We ran DFT-r2SCAN on Cd4Te3S (space group Pmm2) and found that its band gap's slope at 300 K (by thermal expansion) is 0.02 meV/K, its band gap's zero point shift (by thermal expansion) is -4 meV and its band gap's shift at 300 K (by thermal expansion) is 4 meV.
We ran DFT-r2SCAN on SnPb7Te8 (space group Fm-3m) and found that its band gap's slope at 300 K (by vibrations at a fixed lattice) is 0.02 meV/K, its band gap's zero point shift (by vibrations at a fixed lattice) is -22 meV and its band gap's shift at 300 K (by vibrations at a fixed lattice) is -14 meV.